At the HSE06 level, monoclinic titanium manganese arsenide (TiMn2As4) (C2/m) shows a theoretical band gap of 0.00 eV.
According to HSE06, monoclinic Ni2 O16 P5 (P2/c) has a theoretical band gap of 0.19 eV.